DFT results

orthorhombic Hf₃Pt₄Si₄ in Immm, no. 71
functional: r²SCAN
plasma frequency ω_p: 1.65 eV
rms band velocity at the Fermi level: 3.23 ×10⁵ m/s
resistivity–mean free path product (ρλ): 68.5 ×10⁻¹⁶ Ω m²
ω_p,min: 1.40 eV
ħω_p (max): 1.87 eV
resistivity–mean free path product along the best axis: 60.3 ×10⁻¹⁶ Ω m²

Mg2ZnIn in Pmmm
functional: r²SCAN
plasma frequency ω_p: 8.88 eV
rms band velocity at the Fermi level: 13.0 ×10⁵ m/s
resistivity–mean free path product (ρλ): 8.63 ×10⁻¹⁶ Ω m²
ω_p,min: 8.74 eV
ħω_p (max): 9.10 eV
resistivity–mean free path product along the best axis: 8.09 ×10⁻¹⁶ Ω m²

tetragonal Ru₄Sc₃Ti in P4/mmm, no. 123
functional: r²SCAN
plasma frequency ω_p: 6.26 eV
rms band velocity at the Fermi level: 6.26 ×10⁵ m/s
resistivity–mean free path product (ρλ): 8.57 ×10⁻¹⁶ Ω m²
ω_p,min: 5.79 eV
ħω_p (max): 6.48 eV
resistivity–mean free path product along the best axis: 8.07 ×10⁻¹⁶ Ω m²

Sr2PtSn6 in P-3m1
functional: r²SCAN
plasma frequency ω_p: 4.96 eV
rms band velocity at the Fermi level: 8.25 ×10⁵ m/s
resistivity–mean free path product (ρλ): 17.5 ×10⁻¹⁶ Ω m²
ω_p,min: 3.90 eV
ħω_p (max): 5.42 eV
resistivity–mean free path product along the best axis: 14.8 ×10⁻¹⁶ Ω m²

orthorhombic La₂PtZn in Amm2, no. 38
functional: r²SCAN
plasma frequency ω_p: 3.14 eV
rms band velocity at the Fermi level: 3.69 ×10⁵ m/s
resistivity–mean free path product (ρλ): 19.6 ×10⁻¹⁶ Ω m²
ω_p,min: 3.06 eV
ħω_p (max): 3.25 eV
resistivity–mean free path product along the best axis: 18.8 ×10⁻¹⁶ Ω m²

orthorhombic Nb₂Ni₃Ru₃ in Pmmm, no. 47
functional: r²SCAN
plasma frequency ω_p: 4.53 eV
rms band velocity at the Fermi level: 3.95 ×10⁵ m/s
resistivity–mean free path product (ρλ): 10.7 ×10⁻¹⁶ Ω m²
ω_p,min: 3.45 eV
ħω_p (max): 5.13 eV
resistivity–mean free path product along the best axis: 7.88 ×10⁻¹⁶ Ω m²

rhombohedral GaNi₂RuSc₄ in R3̄m, no. 166
functional: r²SCAN
plasma frequency ω_p: 3.93 eV
rms band velocity at the Fermi level: 4.42 ×10⁵ m/s
resistivity–mean free path product (ρλ): 15.0 ×10⁻¹⁶ Ω m²
ω_p,min: 3.85 eV
ħω_p (max): 3.97 eV
resistivity–mean free path product along the best axis: 14.7 ×10⁻¹⁶ Ω m²

Y2ZrCu in P4/mmm
functional: r²SCAN
plasma frequency ω_p: 3.44 eV
rms band velocity at the Fermi level: 3.56 ×10⁵ m/s
resistivity–mean free path product (ρλ): 15.6 ×10⁻¹⁶ Ω m²
ω_p,min: 3.21 eV
ħω_p (max): 3.55 eV
resistivity–mean free path product along the best axis: 14.3 ×10⁻¹⁶ Ω m²

monoclinic Ag₈Ga₃ in C2/m, no. 12
functional: r²SCAN
plasma frequency ω_p: 6.74 eV
rms band velocity at the Fermi level: 10.6 ×10⁵ m/s
resistivity–mean free path product (ρλ): 12.0 ×10⁻¹⁶ Ω m²
ω_p,min: 6.21 eV
ħω_p (max): 7.36 eV
resistivity–mean free path product along the best axis: 9.98 ×10⁻¹⁶ Ω m²

orthorhombic LaPtSn₃ in Cmmm, no. 65
functional: r²SCAN
plasma frequency ω_p: 3.64 eV
rms band velocity at the Fermi level: 7.13 ×10⁵ m/s
resistivity–mean free path product (ρλ): 28.2 ×10⁻¹⁶ Ω m²
ω_p,min: 2.01 eV
ħω_p (max): 4.35 eV
resistivity–mean free path product along the best axis: 19.3 ×10⁻¹⁶ Ω m²

trigonal Cu₃P (copper(I) phosphide) in P3̄m1, no. 164
functional: r²SCAN
plasma frequency ω_p: 2.96 eV
rms band velocity at the Fermi level: 6.05 ×10⁵ m/s
resistivity–mean free path product (ρλ): 37.8 ×10⁻¹⁶ Ω m²
ω_p,min: 2.47 eV
ħω_p (max): 3.17 eV
resistivity–mean free path product along the best axis: 32.9 ×10⁻¹⁶ Ω m²

Sc8CoAu2 in C2/m
functional: r²SCAN
plasma frequency ω_p: 1.15 eV
rms band velocity at the Fermi level: 1.46 ×10⁵ m/s
resistivity–mean free path product (ρλ): 59.9 ×10⁻¹⁶ Ω m²
ω_p,min: 1.02 eV
ħω_p (max): 1.32 eV
resistivity–mean free path product along the best axis: 49.4 ×10⁻¹⁶ Ω m²